Calculated properties

| Formula | Symmetry | Case | Functional | Remark | Result |
|---|---|---|---|---|---|
| Pnma IrGe(001) on P63/mmc BN(0001) | - | - | r2SCAN+rVV10 | - | minimum interfacial distance 3.14 angstrom; interface dipole potential step ΔV 0.665 eV |
| NaSrCrH₆ | F4̄3m, No. 216 | - | r²SCAN | - | highest zero-field quadrupole resonance frequency of the H nuclei 0.035 MHz |
| c-In₂O₃ | - | nearest-neighbor V_O–C_O pair | HSE | the host may rearrange around C_O–v_O(+4) | total magnetic moment in charge state +4 0 Bohr magnetons |
| CaLa2Se4 | P2/m | at 300 K | r2SCAN+rVV10 | - | median phonon group velocity (heat-carrying modes, κ_max direction) 1.4 km s⁻¹; median τph (heat carriers, highest-κ direction) 12 ps |
| La₂Zn₄InAl₃ | P4̄m2, No. 115 | - | r²SCAN | metallic, and in good metals electrons carry most of the heat | Pugh's ratio B/G 1.61; longitudinal wave velocity 4.81 km s⁻¹; transverse sound velocity 2.80 km s⁻¹; vm 3.11 km s⁻¹; ΘD 338 K; κL,min 0.77 W/(m K) |
| PtSnO4 | Pnma | - | r2SCAN+rVV10 | - | elastic shear modulus 75 GPa; elastic modulus 193 GPa |
| Zr₂Pt₂GeSn | R3m, No. 160 | - | r²SCAN | - | wavenumber of the lowest-lying optical phonon at the Brillouin zone centre (negative if imaginary) 81.72 cm^-1; ε∞ (isotropic average) 15.85; n_avg (long-wavelength limit, mean over directions) 3.981 |
| CrIr | P4/mmm | - | DFT-LDA | - | density of states within about 0.4 eV of the Fermi energy 1.068 states/eV per atom |
| Ce₂TaWN₆ | P2₁/c, No. 14 | - | r²SCAN | - | calculated SOC-corrected band gap 0.00 eV |
| Al₅As₄Sb | I4̄, No. 82 | - | PBEsol+D3(BJ) | - | calculated Eg 1.3 eV |
| amorphous Si82Al18 oxynitride with 23% N | - | - | r2SCAN+rVV10 | a learned potential made the glass | harmonic cV at 100 K 0.235 J/g·K; harmonic cV at 150 K 0.390 J/g·K; harmonic cV at 200 K 0.523 J/g·K; harmonic cV at 250 K 0.637 J/g·K; harmonic cV at 300 K 0.732 J/g·K; harmonic cV at 400 K 0.877 J/g·K |
| ZrSeS/WSSe heterobilayer | - | - | r2SCAN+rVV10 | - | areal binding energy 15.64 meV/Å²; van der Waals gap 3.481 angstrom; potential step due to the interface dipole 0.089 eV |
| AgCuIn₂S₄ | I4̄2m, No. 121 | Sn_In, under the most favorable growth conditions for the defect | r2SCAN with HSE06 band edges | further charges may be stable | formation energy with the Fermi level at midgap 0.24 eV |
| TmTl(100) (Pm3̄m)/In₄Se₃(100) (Pnnm) | - | - | r2SCAN+rVV10 | - | minimum interfacial distance 2.73 angstrom; interface dipole potential step ΔV -1.50 eV |
| Fe₂VAl | P4/mmm, No. 123 | - | HSE | - | highest Fe on-site moment magnitude within atom-centered spheres 1.26 Bohr magnetons |
| HoNiSb | F-43m | - | HSE | - | 300 K intrinsic carrier concentration 7.3e+15 cm⁻³; 600 K intrinsic carrier concentration 1.4e+18 cm⁻³; 900 K intrinsic carrier concentration 9.9e+18 cm⁻³ |
| RbIrTeO₆ | P312, No. 149 | - | r²SCAN | - | electron effective mass 35.00 m₀ |
| SrNi₂(PO₄)₂ | R3̄, No. 148 | - | HSE | - | calculated direct gap Eg^dir 5.62 eV |
| BiCu₆S₆ | Cm, No. 8 | - | r²SCAN | - | bismuth electric field gradient (Vzz) 8.18 ×10²¹ V/m²; electric field gradient asymmetry η at the bismuth nucleus 0.61; size of the Bi NMR quadrupolar coupling CQ 83.4 MHz; highest zero-field quadrupole resonance frequency of the Bi nuclei 13.5 MHz |
| Ca₂Cu₃O₄Br₂ | I4/mmm, No. 139 | - | r2SCAN+U | - | Bader volume averaged over Ca sites 13.1 Å³; Bader volume averaged over Cu sites 11.3 Å³; Bader volume averaged over O sites 12.8 Å³; Bader volume averaged over Br sites 36.8 Å³ |
| Ni12SiB5 | Immm | - | r²SCAN | - | Ni 3d electron count per atom (filled states) 8.8; DOS-weighted average of E − EF over occupied Ni 3d states -2.42 eV; Si 3p electron count per atom (filled states) 3.2; DOS-weighted average of E − EF over occupied Si 3p states -5.22 eV; B 2p electron count per atom (filled states) 2.7; DOS-weighted average of E − EF over occupied B 2p states -5.47 eV |
| Ta₅W | Cmmm, No. 65 | - | r²SCAN | - | ΔEf 0.0 eV per atom |
| YPt2Zn9 | I41/amd | - | r²SCAN | - | volume 16 Å3/atom |
| Al0.5Ga0.5N | P63mc | random alloy | HSE | - | calculated SOC-corrected band gap 4.29 eV; calculated Eg bowing factor 0.42 eV |